DFT results

According to r2SCAN, InGa₃O₆ [No. 2] has a vibrational entropy (50 K) of 10 J/(mol K), a vibrational entropy (100 K) of 42 J/(mol K), a vibrational entropy (200 K) of 116 J/(mol K), a vibrational entropy (298 K) of 183 J/(mol K), a vibrational entropy (600 K) of 331 J/(mol K) and a vibrational entropy (1000 K) of 451 J/(mol K). According to PBEsol+DMFT, Ru5Ni2Ge4 [P3m1] has an electronic heat capacity coefficient γ of 33.99 mJ/(mol K²).